First-principles data

Compound; Symmetry; Case; Theory; Remark; Result
AgCuGa2Te2Se2; C2, no. 5; F(Se), in the growth that favours it most; r²SCAN+rVV10 with HSE06 band edges; -; "charge-state +1 formation energy (E_F at the VB maximum) 1.07 eV; charge-state 0 formation energy (E_F at the VB maximum) 2.14 eV; charge-state -1 formation energy (E_F at the VB maximum) 2.51 eV"
Cu2GeS3; Imm2; Mg on Cu's site, in the growth that favours it most; r²SCAN with HSE06 band edges; further charges may be stable; charge-state +1 formation energy (E_F at the VB maximum) 0.39 eV
Ga3AlN4; Pm, no. 6; H(i), in the growth that favours it most; r²SCAN with HSE06 band edges; -; "charge-state +1 formation energy (E_F at the VB maximum) 0.18 eV; charge-state -1 formation energy (E_F at the VB maximum) 5.92 eV"
yttrium scandate; Ibca, no. 73; Y(Sc), site 8c at 0.46 0 0.25, in the growth that favours it most; r²SCAN with HSE06 band edges; further charges may be stable; "charge-state 0 formation energy (E_F at the VB maximum) -0.07 eV; charge-state -1 formation energy (E_F at the VB maximum) 5.11 eV"
T2-MgAl2C2; P-3m1; interstitial H, in the growth that favours it most; r²SCAN with HSE06 band edges; -; "charge-state +1 formation energy (E_F at the VB maximum) 0.18 eV; charge-state -1 formation energy (E_F at the VB maximum) 3.83 eV"
orthorhombic silver indium sulfide; -; Ag(i), in the growth that favours it most; r²SCAN with HSE06 band edges; -; "charge-state +1 formation energy (E_F at the VB maximum) -0.18 eV; charge-state 0 formation energy (E_F at the VB maximum) 1.40 eV"
Ti3GeO8; C222, no. 21; Al(Ge), in the growth that favours it most; r²SCAN with HSE06 band edges; -; charge-state -1 formation energy (E_F at the VB maximum) 2.40 eV
LaSbS2Br2; P2_1/c, no. 14; V(La), site 4e at 0.38 0.62 0.26, in the growth that favours it most; r²SCAN+rVV10 with HSE06 band edges; further charges may be stable; "charge-state +1 formation energy (E_F at the VB maximum) 1.98 eV; charge-state 0 formation energy (E_F at the VB maximum) 3.33 eV; charge-state -1 formation energy (E_F at the VB maximum) 3.45 eV; charge-state -3 formation energy (E_F at the VB maximum) 6.66 eV"
AgMg2InSe4; I-42m, no. 121; Al(Mg), in the growth that favours it most; r²SCAN+rVV10 with HSE06 band edges; -; "charge-state +1 formation energy (E_F at the VB maximum) -1.04 eV; charge-state 0 formation energy (E_F at the VB maximum) 1.14 eV; charge-state -1 formation energy (E_F at the VB maximum) 4.00 eV"
Sb2Te2S; R-3m, no. 166; H(i), in the growth that favours it most; r²SCAN+rVV10 with HSE06 band edges; -; "charge-state +1 formation energy (E_F at the VB maximum) 1.29 eV; charge-state 0 formation energy (E_F at the VB maximum) 1.75 eV; charge-state -1 formation energy (E_F at the VB maximum) 2.29 eV"
AgZn2GaSe4; Pm, no. 6; V(Se), site 1a at 0.14 0 0.34, in the growth that favours it most; r²SCAN with HSE06 band edges; further charges may be stable; "charge-state +2 formation energy (E_F at the VB maximum) 1.59 eV; charge-state 0 formation energy (E_F at the VB maximum) 1.89 eV"
yttrium oxyfluoride; Pnma, no. 62; Hf(Y), in the growth that favours it most; r²SCAN with HSE06 band edges; further charges may be stable; charge-state +1 formation energy (E_F at the VB maximum) -3.97 eV
ruthenium sesquisilicide; Pbcn, no. 60; C(Si), site 8d at 0.13 0.4 0.4, in the growth that favours it most; r²SCAN with HSE06 band edges; -; charge-state -4 formation energy (E_F at the VB maximum) 7.83 eV
beta-V2O5; P21/m; interstitial O, in equilibrium with the phases into which the crystal would decompose; r²SCAN+rVV10 with HSE06 band edges; -; "charge-state +2 formation energy (E_F at the VB maximum) -0.40 eV; charge-state +1 formation energy (E_F at the VB maximum) 0.09 eV; charge-state 0 formation energy (E_F at the VB maximum) 2.09 eV; charge-state -1 formation energy (E_F at the VB maximum) 5.85 eV; charge-state -2 formation energy (E_F at the VB maximum) 8.23 eV"
CaCu2S2; P-3m1; Tb on Ca's site, in the growth that favours it most; r²SCAN with HSE06 band edges; further charges may be stable; "charge-state +1 formation energy (E_F at the VB maximum) -0.38 eV; charge-state -1 formation energy (E_F at the VB maximum) 4.95 eV"
Ca2Ge3O8; C2/m; Co on Ge's site, site 2a at 0 0 0, in the growth that favours it most; r²SCAN with HSE06 band edges; -; "charge-state +1 formation energy (E_F at the VB maximum) -0.30 eV; charge-state 0 formation energy (E_F at the VB maximum) 0.47 eV; charge-state -1 formation energy (E_F at the VB maximum) 3.04 eV; charge-state -2 formation energy (E_F at the VB maximum) 7.94 eV"
Ag2CdSnSe2S2; Fmm2, no. 42; F(Se), in the growth that favours it most; r²SCAN+rVV10 with HSE06 band edges; further charges may be stable; "charge-state +1 formation energy (E_F at the VB maximum) 0.62 eV; charge-state -1 formation energy (E_F at the VB maximum) 2.21 eV"
MgZnS2; P-4m2, no. 115; S(i), in the growth that favours it most; r²SCAN with HSE06 band edges; -; charge-state -2 formation energy (E_F at the VB maximum) 7.99 eV
K2Mg2AsP; P4mm, no. 99; O(P), in the growth that favours it most; r²SCAN+rVV10 with HSE06 band edges; -; "charge-state +1 formation energy (E_F at the VB maximum) 0.67 eV; charge-state 0 formation energy (E_F at the VB maximum) 2.33 eV; charge-state -1 formation energy (E_F at the VB maximum) 4.75 eV"
BiCdS2Br; C2/m, no. 12; Fe(Cd), site 2a at 0 0 0, in the growth that favours it most; r²SCAN with HSE06 band edges; -; charge-state -2 formation energy (E_F at the VB maximum) 5.67 eV